Computed values

[r2SCAN] Cd3PdY3Ge2 (P-62m): wavelength of the reflectance dip = 540 nm, reflectivity at the bottom of the spectral dip = 44 %
[r2SCAN] CoPd6Cu (Fm-3m): 400–700 nm absorption cross section per volume of a sphere in water in the small-particle limit = 16 μm²/μm³, 700–1350 nm absorption cross section per volume of a sphere in water in the small-particle limit = 3.2 μm²/μm³
[PBEsol+DMFT] ordered TiW0.5Mo0.5C2 (P2/m): largest local d moment surviving at long times in the paramagnet = 0.062 μ_B, max. instantaneous d moment = 1.726 μ_B, ratio of the quasiparticle effective mass to the band mass = 1.059
[r2SCAN] Co2V2Y (I4/mmm): interband ε_2 averaged over 800–2500 nm = 26
[r2SCAN+rVV10] C8H6Cl2HgN4 (P2/c): monolayer electron affinity = 3.94 eV, layer thickness d (between outermost atomic centres) = 5.83 Å, interlayer distance in the bulk crystal = 6.48 Å, d_min (interlayer, atom to atom) = 2.57 Å
[r2SCAN+rVV10] C4H12F2Ga2N2O8P2 (P-1): K/μ = 1.80, speed of sound (longitudinal) = 5.33 km s⁻¹, shear wave velocity = 3.01 km s⁻¹, v_m = 3.35 km s⁻¹, Θ_D = 490 K, minimum lattice thermal conductivity = 1.5 W m⁻¹ K⁻¹
[r2SCAN] Sc2SrF8 (C2/m): upper limit of the phonon spectrum = 574 cm⁻¹, ω_LO,max at Γ = 574 cm⁻¹, phonon band centre = 286 cm⁻¹, T_D derived from the average phonon frequency = 549 K, width of the largest phonon bandgap = 0 cm⁻¹, zero-point energy (ZPE) = 53.2 meV per atom
[r2SCAN+rVV10] PdPtTe3 (R-3m): worst-axis ρ_0λ = 46.1 ×10⁻¹⁶ Ω m²
[r2SCAN] Ti2MgN3 (C2/m): total magnetic moment per atom = 0.00 Bohr magnetons per atom
[Kwant, on bands from HSE06 with spin-orbit coupling] LiInGe2O6 (C2/c) (remark: or more, for an indirect gap, without phonons): zero-bias specific tunnel resistance = 5 log₁₀ of Ω cm²
[HSE06] Sn2Cr (I4/mmm) (remark: without LO-TO splitting): top zone-centre optical mode = 232 cm⁻¹
[r2SCAN+rVV10] KZnCrTe3 (P21/m): absolute difference between majority- and minority-spin VBM energies = 0.14 eV, onset of opposite-spin states above the bottom of the conduction band = 1.05 eV